Computed values

According to SevenNet-0 (machine-learned potential), Sr₅MgS₆ (space group C2/m) has a frequency of the lowest Γ-point optical mode (negative values denote imaginary frequencies) of -76.12 cm-1.
According to r²SCAN+rVV10 with HSE06 band edges, an In-for-Cd substitution (In(Cd)) in Cu₂CdSiTe₂Se₂ (space group Fmm2) (at the chemical potential limit most favorable to the defect) has a formation energy E_f of the defect with charge +1 for a Fermi level at the top of the valence band of -0.01 eV, a formation energy E_f of the defect with charge 0 for a Fermi level at the top of the valence band of 1.02 eV and a formation energy E_f of the defect with charge -1 for a Fermi level at the top of the valence band of 2.14 eV.
At the PET-OMAD-S (machine-learned potential) level, CsCu₃SSe (space group P3m1) shows a frequency of the lowest Γ-point optical mode (negative values denote imaginary frequencies) of 55.46 cm-1.
At the r²SCAN level, CaPt2Ga (space group R-3m) shows a Fermi-level density of states g(EF) in the presence of SOC of 0.41 per eV per atom.
According to r²SCAN, ScMnAu₄ (space group P4/mmm) has a magnitude of e²qQ/h at the Mn site of 5.58 MHz and a highest-frequency Mn NQR line of 1.67 MHz.
According to r²SCAN, Li₂HgRhF₈ (space group Cmmm) has a nearest-neighbour Rh–F distance of 1.89 Å, a nearest-neighbour Li–F distance of 1.95 Å and a nearest-neighbour Hg–F distance of 2.08 Å.
According to r²SCAN, Sr₃Ga₃N₅ (space group P-1) (at T = 600 K) has a cubic anharmonicity of the forces at classical thermal amplitudes as a percentage of the harmonic term of 23, a four-phonon scattering as a percentage of all scattering of heat-carrying phonons of 13 and a percent of lattice heat conduction due to interband phonon tunneling of 25.
According to r²SCAN+rVV10, CaCl₂·6H₂O (space group P321) has a mass-specific isochoric heat capacity at 298 K of 1.33 J/g·K.